[r2SCAN+rVV10] rock-salt YTe in Fm-3m: enthalpy of formation = -1.54 eV per atom
[PET-OMat-S (machine-learned potential)] CoPtNi2 in P2/m: enthalpy of formation = -0.03 eV per atom
[r2SCAN+rVV10] CaMgInP2 in R-3m: enthalpy of formation = -0.95 eV per atom
[DFT-r2SCAN] Y3Ni3C2 in P-4m2: enthalpy of formation = -0.40 eV per atom
[r2SCAN+rVV10] CsSrPSeS3 in Pnma: enthalpy of formation = -1.36 eV per atom
[DFT-PBEsol] Y2InCu3O6 in C2/m: enthalpy of formation = -2.01 eV per atom
[r2SCAN+U] CsNa2FeF6 in C2/m: enthalpy of formation = -2.75 eV per atom
[DFT-PBE] Sc3CuC4 in Immm: enthalpy of formation = -0.33 eV per atom
[r2SCAN+U] Sr2MnFeO6 in P4/mmm: enthalpy of formation = -2.37 eV per atom
[DFT-PBEsol] LuCuS2 in P3m1: enthalpy of formation = -1.39 eV per atom
[DFT-r2SCAN] Ti2VAlC2 in P63/mmc: enthalpy of formation = -0.77 eV per atom
[DFT-r2SCAN] Li2NiVO4 in Cm: enthalpy of formation = -2.14 eV per atom
[r2SCAN+rVV10] AgCuI2 in P-4m2: enthalpy of formation = -0.20 eV per atom
[DFT-r2SCAN] Ba3CuPdO5 in Imma: enthalpy of formation = -2.00 eV per atom
[r2SCAN+U+rVV10] CrVO3(OH) in Pm: enthalpy of formation = -2.14 eV per atom
[DFT-r2SCAN] Rh3AgZn4 in P4/mmm: enthalpy of formation = -0.40 eV per atom
[DFT-r2SCAN] Zr3Cd in Pm-3m: enthalpy of formation = -0.08 eV per atom
[r2SCANh] Cs2PbPdCl6 in Fm-3m: enthalpy of formation = -1.57 eV per atom
[DFT-r2SCAN] KPt4P in P-1: enthalpy of formation = -0.30 eV per atom
[DFT-r2SCAN] BaZnTe2O7 in Ama2: enthalpy of formation = -1.70 eV per atom
[r2SCAN+rVV10] RbTaB6O12 in R3: enthalpy of formation = -2.67 eV per atom
[DFT-PBE] CsTlSe in P63mc: enthalpy of formation = -0.75 eV per atom
[DFT-r2SCAN] TlBiSe2 in R-3m: enthalpy of formation = -0.51 eV per atom
[HSEsol] Tl3InCl6 in P-3: enthalpy of formation = -1.15 eV per atom